Calculations on CoInGe [Pnma] with r2SCAN yield a unit-cell volume (Z = 4) of 196.0 Å³.